First-principles data

Calculations on Ti4Ir2Pd3 (space group C2/m, No. 12) with r2SCAN meta-GGA yield an average Bader volume per Ti atom of 9.6 Å^3, an average Bader volume per Ir atom of 22.2 Å^3 and an average Bader volume per Pd atom of 17.9 Å^3. With r2SCAN meta-GGA, we obtain for NiPt3B2 (space group Pm, No. 6) an average Bader volume per Ni atom of 10.5 Å^3, an average Bader volume per Pt atom of 16.8 Å^3 and an average Bader volume per B atom of 6.2 Å^3. With r2SCAN meta-GGA, we obtain for RbFeZrS3 (space group Cmcm, No. 63) an average Bader volume per Rb atom of 26.7 Å^3, an average Bader volume per Fe atom of 12.3 Å^3, an average Bader volume per Zr atom of 12.9 Å^3 and an average Bader volume per S atom of 28.7 Å^3. With r2SCAN meta-GGA, we obtain for MgRhPdZn (space group F-43m) an average Bader volume per Mg atom of 5.0 Å^3, an average Bader volume per Rh atom of 20.2 Å^3, an average Bader volume per Pd atom of 19.6 Å^3 and an average Bader volume per Zn atom of 11.9 Å^3. With r2SCAN meta-GGA, we obtain for Mg7Ga2Al2 (space group P-1, No. 2) an average Bader volume per Mg atom of 8.5 Å^3, an average Bader volume per Ga atom of 40.9 Å^3 and an average Bader volume per Al atom of 43.2 Å^3. With r2SCAN meta-GGA, we obtain for ScZr2Ti (space group Pmmn, No. 59) an average Bader volume per Sc atom of 16.7 Å^3, an average Bader volume per Zr atom of 27.5 Å^3 and an average Bader volume per Ti atom of 16.8 Å^3. Calculations on Cu3MnSe4 (space group P-43m, No. 215) with r2SCAN meta-GGA yield an average Bader volume per Cu atom of 14.3 Å^3, an average Bader volume per Mn atom of 11.2 Å^3 and an average Bader volume per Se atom of 29.9 Å^3. Calculations on rhombohedral BaCeO3 with r2SCAN meta-GGA yield an average Bader volume per Ba atom of 24.4 Å^3, an average Bader volume per Ce atom of 15.4 Å^3 and an average Bader volume per O atom of 15.3 Å^3. With r2SCAN meta-GGA, we obtain for Sc6SnSe3 (space group P2_1/m, No. 11) an average Bader volume per Sc atom of 15.5 Å^3, an average Bader volume per Sn atom of 38.1 Å^3 and an average Bader volume per Se atom of 31.3 Å^3. Calculations on Au2ZnIn (space group P21/m) with r2SCAN meta-GGA yield an average Bader volume per Au atom of 22.2 Å^3, an average Bader volume per Zn atom of 12.4 Å^3 and an average Bader volume per In atom of 18.6 Å^3. Calculations on Rb3WF6 (space group P4/mnc, No. 128) with r2SCAN+U yield an average Bader volume per Rb atom of 26.8 Å^3, an average Bader volume per W atom of 13.9 Å^3 and an average Bader volume per F atom of 17.0 Å^3. With r2SCAN meta-GGA, we obtain for YRh3Sn2 (space group P6/mmm) an average Bader volume per Y atom of 17.1 Å^3, an average Bader volume per Rh atom of 20.9 Å^3 and an average Bader volume per Sn atom of 18.1 Å^3.